DFT results

Compound, Space group, Case, Method, Remark, Result, measured
GaZnNi₄P₂, Pm, without spin polarization, DFT-r2SCAN, -, density 7.30 g/cm³; cohesive energy 4.13 eV/atom; states at Fermi level 0.29 per eV per atom, -
ordered Ga₀.₂₅Al₀.₇₅N, P4̄m2, -, DFT-PBEsol, -, elastic constant C33 278.5 GPa; elastic constant C44 171.5 GPa; Poisson's ratio (Hill average) 0.256; Vickers hardness (empirical estimate) 17.45 GPa; longitudinal speed of sound in a polycrystal 9.371 km/s; transverse speed of sound in a polycrystal 5.368 km/s, -
Cu₂RhIr, P3m1, -, DFT-r2SCAN, -, lowest optical phonon at the zone centre (negative if imaginary) 79.20 cm⁻¹, -
YOI, P4/nmm, "sheet, 2-layer", DFT (LDA), -, cleavage energy 0.18 J/m2, -
Bi₄Te₂Se, R3̄m, -, DFT-PBEsol, -, lattice constant a 4.380 Å; lattice constant c 40.83 Å; density 8.595 g/cm³; mean distance to the nearest neighbour 3.059 Å, -
Si₂CGe, R3m, -, DFT-PBE, -, volume 15.4 Å³/atom, -
Ge₅C, I4̄m2, -, DFT-PBE, -, volume 19.7 Å³/atom, -
rock-salt NaBr, Fm3̄m, -, DFT-r2SCAN, -, calculated smallest direct gap 5.028 eV, band gap = 7.4 eV
Hf3Mo3GeAs2, P-62m, -, DFT-PBEsol, -, density 11.66 g/cm³; states at Fermi level 0.60 per eV per atom, -
CsPdBr3, Pm-3m, -, r2SCAN+rVV10, -, magnetisation 0.00 T; size of the spin polarisation at Fermi level 0.0 %, -
NbMoHfC, P-6m2, -, SevenNet-0 (machine-learned potential), -, shear modulus (Hill average) 41.12 GPa; Young's modulus (Hill average) 113.8 GPa; elastic constant C11 232.7 GPa; elastic constant C12 131.1 GPa; elastic constant C13 128.0 GPa; elastic constant C33 233.0 GPa, -
MnOCl, Pmmn, -, r2SCAN+rVV10, -, density 3.67 g/cm³; energy above competing phases 81 meV/atom; cohesive energy 4.33 eV/atom; states at Fermi level 0.29 per eV per atom, -
InGaAsP, P3m1, "(11-20) surface, 8.3 Å film", DFT-PBEsol, -, surface electron affinity 3.83 eV, -
PbGe₃O₈, Immm, -, DFT-r2SCAN, doubtful: it includes the strain energy of another functional's geometry, energy of mixing from PbO2 and GeO2 in the P42/mnm structure 97.29 meV/atom, -
Na3TlBr4, Pm-3m, -, DFT-r2SCAN, -, magnetic moment 0.00 μB/atom, -
MoRu, P3̄m1, constrained to the RuIr lattice, DFT-PBEsol, -, density of states within about 0.2 eV of the Fermi level 0.873 states/eV per atom; mean Fermi velocity 4.571 10⁵ m/s, -
BiNi₉, P3̄, "double counting: fixed, kelvin: 600", "PBEsol+DMFT at 600 K with a fixed double counting, paramagnetic", -, "paramagnet's gap by DMFT 0.0 eV; mass enhancement by DMFT 2.0; electronic heat capacity coefficient γ by DMFT, per formula unit 147.5 mJ/(mol K²); paramagnet's largest lasting local moment along one axis by DMFT 0.3 μB; largest instantaneous local moment along one axis by DMFT 1.04 μB", -
GaB₃As₄, P4̄3m, -, PBE+D4, -, energy of mixing from GaAs and BAs in the F-43m structure 177.6 meV/atom, -
USc2Rh5B2, P4/mbm, -, DFT-r2SCAN, the magnetic order is undecided, magnetic moment 0.18 μB/atom, -
ScBrCl4, C2/c, -, r2SCAN+rVV10, -, formation energy -1.68 eV/atom, -
BaNaH₃, Pm3̄m, -, DFT-r2SCAN, -, density 3.54 g/cm³; energy above competing phases 31 meV/atom; cohesive energy 2.49 eV/atom, -
zinc-blende ZnS, F-43m, +0.5% uniaxial strain along [111], GLLB-SC, -, calculated smallest direct gap 3.710 eV, "unstrained ZnS (cubic, F-43m): band gap = 3.67 eV (298 K)"
anatase-type SnO₂, -, -, rev-vdW-DF2, -, energy relative to the rutile structure 98.24 meV/atom, -
rock-salt SrS, Fm3̄m, "+3.6% (001) biaxial strain, out-of-plane dimension fixed", DFT-PBE, doubtful, electron effective mass 0.44 m_e, -